C54 TiSi2 (Fddd) | r2SCAN meta-GGA | reflectivity for light of wavelength 450 nm 45 % | reflectivity for light of wavelength 550 nm 49 % | reflectivity for light of wavelength 633 nm 49 % | reflectivity for light of wavelength 650 nm 49 %
NiCu3 (Pmmn) | r2SCAN meta-GGA | reflectivity for light of wavelength 450 nm 60 % | reflectivity for light of wavelength 550 nm 63 % | reflectivity for light of wavelength 633 nm 65 % | reflectivity for light of wavelength 650 nm 65 %
Y6ZnTe3Se2 (C2/m) | r2SCAN+rVV10 | reflectivity for light of wavelength 450 nm 25 % | reflectivity for light of wavelength 550 nm 29 % | reflectivity for light of wavelength 633 nm 33 % | reflectivity for light of wavelength 650 nm 33 %
CoRuSi (P4/nmm) | r2SCAN meta-GGA | reflectivity for light of wavelength 450 nm 48 % | reflectivity for light of wavelength 550 nm 51 % | reflectivity for light of wavelength 633 nm 53 % | reflectivity for light of wavelength 650 nm 53 %
YFe6Sn6 (P6/mmm) | r2SCAN meta-GGA | reflectivity for light of wavelength 450 nm 48 % | reflectivity for light of wavelength 550 nm 52 % | reflectivity for light of wavelength 633 nm 52 % | reflectivity for light of wavelength 650 nm 53 %
Ba2MgGa3Ge4 (P-4m2) | r2SCAN meta-GGA | reflectivity for light of wavelength 450 nm 56 % | reflectivity for light of wavelength 550 nm 52 % | reflectivity for light of wavelength 633 nm 50 % | reflectivity for light of wavelength 650 nm 49 %
Ca3Cu2In3 (C2/m) | r2SCAN meta-GGA | reflectivity for light of wavelength 450 nm 52 % | reflectivity for light of wavelength 550 nm 59 % | reflectivity for light of wavelength 633 nm 61 % | reflectivity for light of wavelength 650 nm 62 %
Y3SnN (Pm-3m) | r2SCAN meta-GGA | reflectivity for light of wavelength 450 nm 40 % | reflectivity for light of wavelength 550 nm 24 % | reflectivity for light of wavelength 633 nm 42 % | reflectivity for light of wavelength 650 nm 44 %
AuRh2S4 (Fd-3m) | r2SCAN meta-GGA | reflectivity for light of wavelength 450 nm 46 % | reflectivity for light of wavelength 550 nm 43 % | reflectivity for light of wavelength 633 nm 41 % | reflectivity for light of wavelength 650 nm 43 %
LaPd4Zn2Al (R-3m) | r2SCAN meta-GGA | reflectivity for light of wavelength 450 nm 49 % | reflectivity for light of wavelength 550 nm 58 % | reflectivity for light of wavelength 633 nm 70 % | reflectivity for light of wavelength 650 nm 72 %
LaCu2Zn (R-3m) | r2SCAN meta-GGA | reflectivity for light of wavelength 450 nm 50 % | reflectivity for light of wavelength 550 nm 54 % | reflectivity for light of wavelength 633 nm 64 % | reflectivity for light of wavelength 650 nm 65 %
V2WMn3 (P4/mmm) | r2SCAN meta-GGA | reflectivity for light of wavelength 450 nm 48 % | reflectivity for light of wavelength 550 nm 48 % | reflectivity for light of wavelength 633 nm 49 % | reflectivity for light of wavelength 650 nm 49 %